Simulation summary

Calculations on As4Ga2MgSn [I-42m, tetragonal] with r2SCAN yield a cell volume (16 atoms) of 401.8 Å³.
Calculations on SmMn2Si2 [I4/mmm] with PET-OMat-S (machine-learned potential) yield a cell volume (Z = 2) of 161.2 Å³.
Calculations on CCaFO3Rb [P-6m2, hexagonal] with r2SCAN yield a cell volume (Z = 1) of 105.2 Å³ and a volume per atom of 15.02 Å³.
Calculations on C3HfTaV [P3m1, trigonal] with PBE yield a cell volume of 261.9 Å³ and a number of formula units Z of 4.
With PBE, we obtain for CuKS3Ti [Cmcm, orthorhombic] a cell volume (24 atoms) of 493.4 Å³.
With r2SCAN, we obtain for Sc2GaP [Cmcm] a cell volume (Z = 4) of 311.4 Å³.
With HSE06, we obtain for SeSiTh [I4/mmm, tetragonal] a cell volume (Z = 4) of 279.8 Å³.
With r2SCAN+U, we obtain for B2BaNiO6 [R-3, rhombohedral] a cell volume (hexagonal axes, Z = 3) of 346.8 Å³ and a volume per atom of 11.56 Å³.
Calculations on B20 AlPt with PBEsol yield a cell volume of 115.4 Å³, a number of atoms in the cell of 8 and a volume per atom of 14.42 Å³.
Calculations on ordered Pt2Ge0.5Si0.5 [C2/m, monoclinic] with PBEsol yield a cell volume (12 atoms) of 190.3 Å³.
With r2SCAN, we obtain for CdHg2MgTe4 [Pmm2, orthorhombic] a cell volume (8 atoms) of 280.0 Å³.
With LDA, we obtain for GaInPSb [R3m, rhombohedral] a cell volume (hexagonal axes, 12 atoms) of 317.7 Å³ and a volume per atom of 26.47 Å³.
With MACE-MPA-0 (machine-learned potential), we obtain for Ca2Ir3Si [R-3m] a cell volume (hexagonal axes, Z = 3) of 315.9 Å³.
Calculations on antifluorite Na2S [Fm-3m, cubic] with vdW-DF2 yield a cell volume (Z = 4) of 285.5 Å³.
Calculations on RbBeCl3 [Cmc21] with r2SCAN+D4 yield a cell volume (Z = 4) of 522.2 Å³.
Calculations on Nb2Ir5Al [Pmmm] with PET-OMat-S (machine-learned potential) yield a cell volume of 122.2 Å³ and a number of atoms in the cell of 8.
With SevenNet-0+D3(BJ) (machine-learned potential), we obtain for AsFSrZn [P4/nmm, tetragonal] a cell volume of 150.2 Å³ and a number of atoms in the cell of 8.
Calculations on Co2In3Mn [P4/mmm, tetragonal] with LDA yield a cell volume of 87.23 Å³ and a number of atoms in the cell of 6.
Calculations on Pb2RhSc3Y3 [P-62m, hexagonal] with PET-OMAD-S (machine-learned potential) yield a cell volume (Z = 1) of 222.0 Å³.
With PET-OMat-S (machine-learned potential), we obtain for NaLiNb2O6 [R3] a cell volume (hexagonal axes, 30 atoms) of 377.3 Å³ and a volume per atom of 12.58 Å³.
Calculations on InPb2Pd9 [P-3m1, trigonal] with r2SCAN yield a cell volume (12 atoms) of 199.8 Å³.
With r2SCAN+rVV10, we obtain for Cl8Cs3NaRb4 [R-3m, rhombohedral] a cell volume (hexagonal axes) of 1732 Å³, a number of formula units Z of 3 and a volume per atom of 36.09 Å³.
Calculations on LaN4Ta5 [I-4m2, tetragonal] with r2SCAN yield a cell volume of 2322 Å³ and a number of atoms in the cell of 160.
With PBEsol, we obtain for As2Cu2MgSr [P-3m1, trigonal] a cell volume (6 atoms) of 111.5 Å³.
With r2SCAN+rVV10, we obtain for CdGa2In2P4Se [R3m, rhombohedral] a cell volume (hexagonal axes, 30 atoms) of 711.9 Å³.
Calculations on Mg4Si4Sr3 [Immm, orthorhombic] with OFR2 yield a cell volume (22 atoms) of 511.9 Å³.
With rVV10, we obtain for orthorhombic InLaO3 [Pnma, orthorhombic] a cell volume of 292.4 Å³ and a number of formula units Z of 4.
With mBEEF, we obtain for OSZn2 [Pmmn, orthorhombic] a cell volume (Z = 2) of 110.5 Å³.
Calculations on Ag3CuIn2 [P2/m, monoclinic] with SOGGA11 yield a cell volume of 115.6 Å³ and a number of formula units Z of 1.
Calculations on AuPdSc [P4/mmm, tetragonal] with r2SCAN yield a cell volume of 105.8 Å³ and a number of atoms in the cell of 6.
With r2SCAN, we obtain for NaBe2AsH2 [P21/m] a cell volume (12 atoms) of 164.3 Å³.
Calculations on ReSi10W4 [I4/m, tetragonal] with r2SCAN yield a cell volume (30 atoms) of 399.9 Å³.